First-principles data

DFT-r2SCAN predicts that crystalline Ti3V on amorphous ZrO2 with 7 O/nm² between them (remark: a learned potential made the glass; this method failed its lab check) has a WF_eff of 3.529 eV.

DFT-r2SCAN gives the Nb3Mo/a-SiO2 interface (remark: a learned potential made the glass) a WF_eff of 3.942 eV and a Φm of the separated electrode of 3.849 eV.

DFT-r2SCAN predicts that the Ca3W/a-SiO2 interface (remark: a learned potential made the glass) has a WF_eff of 2.920 eV and a Φm of the separated electrode of 2.736 eV.

DFT-r2SCAN gives crystalline Mo3NbC4 on amorphous ZrO2 with 7 O/nm² between them (remark: a learned potential made the glass; this method failed its lab check) a WF_eff of 4.539 eV.